Simulation summary

tetragonal V<sub>4</sub>Fe<sub>5</sub>Al [No. 123] by r²SCAN => elastic shear modulus 104 GPa, modulus of elasticity in tension 237 GPa, Poisson's coefficient ν 0.15, ρ 6.89 g/cm³, bulk modulus B 110 GPa, Ranganathan–Ostoja-Starzewski anisotropy index 0.08
monoclinic Y<sub>8</sub>Ag<sub>2</sub>Ga [No. 12] by r²SCAN => elastic shear modulus 25.8 GPa, modulus of elasticity in tension 66.7 GPa, Poisson's coefficient ν 0.29, ρ 5.38 g/cm³, bulk modulus B 53.1 GPa, Ranganathan–Ostoja-Starzewski anisotropy index 0.64
tetragonal BaMn<sub>2</sub>Sn<sub>2</sub> [No. 139] by r²SCAN => elastic shear modulus 30.6 GPa, modulus of elasticity in tension 75.9 GPa, Poisson's coefficient ν 0.24, ρ 6.05 g/cm³, bulk modulus B 48.7 GPa, Ranganathan–Ostoja-Starzewski anisotropy index 0.17
Ge7Si [Pm] by r²SCAN => elastic shear modulus 52 GPa, modulus of elasticity in tension 126 GPa
Pt2Si [I4/mmm] by r²SCAN => elastic shear modulus 75 GPa, modulus of elasticity in tension 203 GPa
rhombohedral TiTa<sub>4</sub>S<sub>10</sub> [No. 160] by r2SCAN+rVV10 => elastic shear modulus 30 GPa, modulus of elasticity in tension 75 GPa
hexagonal Ba<sub>2</sub>Pt<sub>7</sub>Al<sub>12</sub> [No. 174] by r²SCAN => elastic shear modulus 44.4 GPa, modulus of elasticity in tension 118 GPa, Poisson's coefficient ν 0.33, ρ 8.72 g/cm³, bulk modulus B 114 GPa, Ranganathan–Ostoja-Starzewski anisotropy index 0.04
triclinic C<sub>24</sub>H<sub>16</sub>Br<sub>4</sub>Cu<sub>2</sub>FeN<sub>8</sub> [No. 2] by r2SCAN+rVV10 => elastic shear modulus 7.7 GPa, modulus of elasticity in tension 20.6 GPa, Poisson's coefficient ν 0.33, ρ 2.39 g/cm³, bulk modulus B 18.3 GPa, Ranganathan–Ostoja-Starzewski anisotropy index 2.8
tetragonal Pd<sub>9</sub>AuGa<sub>2</sub> [No. 123] by r²SCAN => elastic shear modulus 39.7 GPa, modulus of elasticity in tension 111 GPa, Poisson's coefficient ν 0.40, ρ 12 g/cm³, bulk modulus B 177 GPa, Ranganathan–Ostoja-Starzewski anisotropy index 2.2
MnF3 [P-1] by r2SCAN+U => elastic shear modulus 20.3 GPa, modulus of elasticity in tension 48.1 GPa, Poisson's coefficient ν 0.19, ρ 3.58 g/cm³, bulk modulus B 24.0 GPa, Ranganathan–Ostoja-Starzewski anisotropy index 3.7 [expt.: density 3.66 g/cm³ (triclinic, distorted rhombohedral, powder, X-ray diffraction)]
monoclinic ordered Mg<sub>0.5</sub>Hg<sub>0.5</sub>Se [No. 8] by r2SCAN+rVV10 => elastic shear modulus 19.3 GPa, modulus of elasticity in tension 51.2 GPa, Poisson's coefficient ν 0.32, ρ 6.38 g/cm³, bulk modulus B 43.6 GPa, Ranganathan–Ostoja-Starzewski anisotropy index 2.4
orthorhombic Sr<sub>2</sub>CuSi<sub>3</sub> [No. 69] by r²SCAN => elastic shear modulus 54 GPa, modulus of elasticity in tension 128 GPa
monoclinic Pt<sub>2</sub>Bi [No. 12] by r²SCAN => elastic shear modulus 18.9 GPa, modulus of elasticity in tension 52.5 GPa, Poisson's coefficient ν 0.39, ρ 15.8 g/cm³, bulk modulus B 58.2 GPa, Ranganathan–Ostoja-Starzewski anisotropy index 3.9
C24H24N6O8S2Zn [P-1] by r2SCAN+rVV10 => elastic shear modulus 12.5 GPa, modulus of elasticity in tension 32.9 GPa, Poisson's coefficient ν 0.31, ρ 1.86 g/cm³, bulk modulus B 21.2 GPa, Ranganathan–Ostoja-Starzewski anisotropy index 8.2
CaNiSi<sub>2</sub>O<sub>6</sub> clinopyroxene by r²SCAN => elastic shear modulus 69 GPa, modulus of elasticity in tension 176 GPa
tetragonal Mg<sub>3</sub>Ag<sub>2</sub> [No. 139] by r²SCAN => elastic shear modulus 30.8 GPa, modulus of elasticity in tension 79.1 GPa, Poisson's coefficient ν 0.28, ρ 5.09 g/cm³, bulk modulus B 60.4 GPa, Ranganathan–Ostoja-Starzewski anisotropy index 3.2